Calculated properties

magnesium metastannate (space group R32); PET-OMat-S (machine-learned potential); volume 11.7 Å³ per atom
Na in Ag at 800 K; r²SCAN; free energy of segregation to grain boundaries -0.277 eV; segregation energy at the deepest site -0.373 eV; volume added per dissolved atom 3.81 Å³
Bi2FeCoO8 (space group Cmmm), +1.5% equibiaxial strain in (100); WC; density of states within about 0.4 eV of the Fermi level 0.451 states/eV per atom; spin polarisation near the Fermi level -51.33 %
CrP5O15 (space group P21/m); r2SCAN+U+rVV10; hole mass within layers 13 m_e; hole density of states mass 12 m_e; effective density of valence states at 300 K 1.1e+21 per cm³; distance to the next valence band of its spin 0.04 eV; distance to the valence top of the other spin 0.00 eV
MgGaInO4 (space group R3m), +1.6% equibiaxial strain in (0001); r²SCAN; strain normal to the (0001) plane -1.425 %
RhZnSr3O6 (space group R-3c); r²SCAN; nearest neighbours (Rh–O) 2.01 Å; nearest neighbours (Zn–O) 2.19 Å; nearest neighbours (Sr–O) 2.48 Å
Bi4Mg5Sr (space group P-3m1), free holes; HSE06 + spin-orbit coupling; Seebeck coefficient at 900 K (doping 1e+18 per cm³) -79 μV/K; Seebeck coefficient at 900 K (doping 1e+19 per cm³) -67 μV/K; Seebeck coefficient at 900 K (doping 1e+20 per cm³) 49 μV/K
LaBeTiN3 (space group P21/m); r²SCAN; electron mass (along b) 0.66 m_e; electron mass (at 8° from a) 1.1 m_e; electron mass (at 8° from the normal to the ab plane) 3.6 m_e
Sr2PN (space group Cm); SOGGA; density of states within about 0.4 eV of the Fermi level 0.475 states/eV per atom
Sc4Rh3Ag (space group P4/mmm); r²SCAN; interband ε2 (3 eV) 7.2; interband ε2 (5 eV) 11
SrB2PtO6 (space group R-3), -1.2% equibiaxial strain in (0001); HSE06+BSE; energy of the lowest bright exciton 3.738 eV
In2GeSe (space group I-42d); r2SCAN+rVV10; thermal expansion at 300 K (a) 7.3 ppm/K; thermal expansion at 300 K (b) 7.3 ppm/K; thermal expansion at 300 K (c) 6.0 ppm/K
ZnMnIn4Se8 (space group P-4); r2SCAN+rVV10; energy above hull 2 meV/atom; cohesive energy 3.41 eV/atom; density 5.28 g/cm³
NiScGe (space group Pnma); r²SCAN; elastic constant (C44) 86.1 GPa; elastic constant (C55) 65.9 GPa; elastic constant (C66) 56.5 GPa
MgK2I2Br2 (space group C2/m); HSE; calculated band gap 4.58 eV
Na2V3O13P2 (space group Pccn); r2SCAN+U shifted to the HSE06 gap; calculated onset above band gap 0.01 eV; onset of direct absorption at 10 per μm 2.55 eV; direct absorption at 589 nm 0.00 per μm; efficiency of an ideal solar cell 0.5 μm thick by direct absorption 8.6 %